Simulation summary

Task: estimate the OFR2 result for RuAl5 (space group P-3m1).
Answer: unit cell volume 91.73 Å³ and number of formula units Z 1

Task: estimate the DFT-PBE result for AlIr2Sr2 (space group C2/c, No. 15).
Answer: unit cell volume (20 atoms) 469.2 Å³ and volume per atom 23.46 Å³

Task: estimate the DFT (LDA) result for Ga2Se2Te (space group Immm, No. 71).
Answer: cell volume (Z = 2) 233.3 Å³

Task: estimate the DFT-PBEsol result for Ni2N (space group P42/mnm).
Answer: unit cell volume 56.63 Å³ and number of atoms in the cell 6

Task: estimate the DFT-PBEsol result for TiNi6Si4 (space group P-6m2, No. 187).
Answer: unit cell volume 128.3 Å³, number of formula units Z 1 and volume per atom 11.66 Å³

Q: What does DFT-PBE give for Nb (space group Fm-3m)?
A: The volume of the unit cell is 75.08 Å³, the number of atoms in the cell is 4 and the volume per atom is 18.77 Å³.

Task: estimate the DFT-PBEsol result for AlAuSSe (space group Pmn2_1, No. 31).
Answer: cell volume (Z = 2) 152.8 Å³

Task: estimate the DFT (r2SCAN) result for Pa2GaC2 (space group I4/mmm).
Answer: volume of the unit cell (Z = 2) 164.0 Å³